We ran r2SCAN+U on HoFeO3 perovskite and found that its density is 8.01 g/cm³ and its energy above competing phases is -16 meV/atom. Experiment gives it a density of 7.956 g/cm³ (single crystal, X-ray density, X-ray diffraction).
We ran HSE06 on Na4AgI5 (Immm) and found that its calculated smallest direct gap is 3.598 eV.
When KNa2BS3 (Pmmn) is calculated with r2SCAN+rVV10, the calculated band gap is 2.9 eV.
When barićite (Mg3(PO4)2·8H2O) is calculated with r2SCAN+rVV10 shifted to the HSE06 gap, the onset of direct absorption at 1 per μm is 7.81 eV, the calculated onset above band gap is 0.73 eV, the onset of direct absorption at 10 per μm is 8.74 eV, the direct absorption at 589 nm is 0.00 per μm and the efficiency of an ideal solar cell 0.5 μm thick by direct absorption is 0.0 %.